Simulation summary

* Pr4Ga2O9 (P21/c), Pr vacancy, site 4e at 0.17 0.62 0.57, in the growth that favours it most: r²SCAN with HSE06 band edges (remark: further charges may be stable) formation energy at the VBM for charge state +3 3.04 eV, formation energy at the VBM for charge state +2 2.77 eV, formation energy at the VBM for charge state +1 3.92 eV, formation energy at the VBM for charge state 0 5.28 eV, formation energy at the VBM for charge state -1 7.05 eV, formation energy at the VBM for charge state -2 9.00 eV
* Cu2HgSiTeS3 (Cm), Te vacancy, in the growth that favours it most: r²SCAN with HSE06 band edges formation energy at the VBM for charge state +2 0.85 eV, formation energy at the VBM for charge state 0 0.58 eV, formation energy at the VBM for charge state -1 1.66 eV, formation energy at the VBM for charge state -2 3.37 eV
* GaAl$_{3}$N$_{4}$ (Pmn2$_{1}$), Si$_{\mathrm{Ga}}$, defect formation energy minimized over growth conditions: r²SCAN with HSE06 band edges formation energy at the VBM for charge state +1 -2.59 eV, formation energy at the VBM for charge state 0 2.32 eV
* ErMoO$_{4}$Cl (C2/m), V$_{\mathrm{Cl}}$, defect formation energy minimized over growth conditions: r²SCAN with HSE06 band edges (remark: further charges may be stable) formation energy at the VBM for charge state +1 -1.92 eV, formation energy at the VBM for charge state 0 0.53 eV
* Ga$_{4}$AsP$_{3}$ (P$\bar{4}$3m), Eu$_{\mathrm{Ga}}$, defect formation energy minimized over growth conditions: r²SCAN with HSE06 band edges formation energy at the VBM for charge state +2 3.67 eV, formation energy at the VBM for charge state +1 3.09 eV, formation energy at the VBM for charge state 0 2.85 eV, formation energy at the VBM for charge state -1 3.78 eV
* AgInGeTe4 (I-4), interstitial H, in the growth that favours it most: r²SCAN+rVV10 with HSE06 band edges formation energy at the VBM for charge state +1 0.99 eV, formation energy at the VBM for charge state 0 2.24 eV, formation energy at the VBM for charge state -1 2.66 eV
* K2LiAlH6 (R-3m), interstitial Al, in equilibrium with the phases into which the crystal would decompose: r²SCAN with HSE06 band edges (remark: further charges may be stable) formation energy at the VBM for charge state +1 1.82 eV, formation energy at the VBM for charge state 0 4.81 eV, formation energy at the VBM for charge state -1 8.13 eV
* cubic gallium arsenide, Ti$_{\mathrm{i}}$, defect formation energy minimized over growth conditions: r²SCAN with HSE06 band edges (remark: further charges may be stable) formation energy at the VBM for charge state +4 2.21 eV, formation energy at the VBM for charge state +3 1.78 eV, formation energy at the VBM for charge state +2 1.70 eV, formation energy at the VBM for charge state +1 2.14 eV
* GaAl3Sb4 (P-43m), Si on Al's site, in the growth that favours it most: r²SCAN+rVV10 with HSE06 band edges formation energy at the VBM for charge state +1 0.06 eV, formation energy at the VBM for charge state 0 1.17 eV, formation energy at the VBM for charge state -1 2.94 eV
* calcite-type indium borate, N$_{\mathrm{O}}$, defect formation energy minimized over growth conditions: r²SCAN with HSE06 band edges formation energy at the VBM for charge state 0 2.39 eV, formation energy at the VBM for charge state -1 5.25 eV
* alpha-AlF3 (R-3c), F vacancy, in the growth that favours it most: r²SCAN with HSE06 band edges formation energy at the VBM for charge state +1 -5.23 eV, formation energy at the VBM for charge state 0 2.11 eV, formation energy at the VBM for charge state -1 10.12 eV
* AgIr(SO$_{4}$)$_{2}$ (C2/m), Ir$_{\mathrm{i}}$, defect formation energy minimized over growth conditions: r²SCAN with HSE06 band edges (remark: further charges may be stable) formation energy at the VBM for charge state +3 3.72 eV, formation energy at the VBM for charge state +1 4.02 eV, formation energy at the VBM for charge state 0 4.24 eV, formation energy at the VBM for charge state -1 7.25 eV
* 2H-molybdenum diselenide, Nb$_{\mathrm{Mo}}$, defect formation energy minimized over growth conditions: r²SCAN+rVV10 with HSE06 band edges formation energy at the VBM for charge state 0 0.34 eV, formation energy at the VBM for charge state -1 0.43 eV
* Al$_{2}$Si$_{2}$O$_{7}$ (C2/c), V$_{\mathrm{Si}}$, defect formation energy minimized over growth conditions: r²SCAN with HSE06 band edges (remark: further charges may be stable) formation energy at the VBM for charge state -4 22.63 eV
* BeCN$_{2}$ (I$\bar{4}$m2), N$_{\mathrm{i}}$, chemical potential limit: equilibrium with host decomposition phases: r²SCAN with HSE06 band edges formation energy at the VBM for charge state +1 4.14 eV, formation energy at the VBM for charge state 0 5.21 eV, formation energy at the VBM for charge state -1 7.09 eV, formation energy at the VBM for charge state -2 9.41 eV, formation energy at the VBM for charge state -3 13.77 eV
* In$_{6}$TeO$_{12}$ (R$\bar{3}$), In$_{\mathrm{Te}}$, defect formation energy minimized over growth conditions: r²SCAN with HSE06 band edges formation energy at the VBM for charge state -3 10.56 eV